Computed values

Within r²SCAN, Ti<sub>3</sub>Nb<sub>2</sub>MoB<sub>4</sub> in Amm2 is found to have a bulk modulus B of 227 GPa. Within r²SCAN, HfZrTi<sub>2</sub>As<sub>2</sub> in I4mm is found to have a bulk modulus B of 148 GPa.